Simulation summary

Fe3BaO6 in C2/m, no. 12
functional: r2SCAN+U
cell volume: 290.4 Å³
number of formula units Z: 2

Ca2ZrTiO6 in Fm-3m
functional: GGA-PBEsol
volume of the unit cell: 499.8 Å³
number of formula units Z: 4

Os3YB2 in P6/mmm, no. 191
functional: GGA-PBE
unit cell volume: 80.94 Å³
number of formula units Z: 1

MgSiB4 in Pmmm, no. 47
functional: GGA-PBEsol
unit cell volume (Z = 1): 53.37 Å³

Ag2TeS in Cmc21
functional: OFR2
conventional cell volume: 383.9 Å³
number of formula units Z: 4

MgZnO2 in R3m
functional: MACE-MPA-0+D3(BJ) (machine-learned potential)
cell volume V (hexagonal axes, 12 atoms): 144.1 Å³

Ni2HfSc in Cmmm, no. 65
functional: HSE
unit-cell volume: 126.5 Å³
number of atoms in the cell: 8

FeCrB2 in Amm2, no. 38
functional: MS-B86bl
unit-cell volume: 66.00 Å³
number of formula units Z: 2

nickel (Ni)
functional: LDA
cell volume V: 40.27 Å³
number of atoms in the cell: 4
volume per atom: 10.07 Å³

CaNi8Zn4 in I4/mmm
functional: r²SCAN
unit cell volume (Z = 2): 327.9 Å³

cobalt thiophosphate (CoPS3) in C2/m, no. 12
functional: revPBE
remark: it relaxed far from the starting structure
unit cell volume (20 atoms): 521.8 Å³
volume per atom: 26.09 Å³

pyrochlore Zr2Dy2O7
functional: HSE
volume of the conventional unit cell: 1146 Å³
number of formula units Z: 8
volume per atom: 13.02 Å³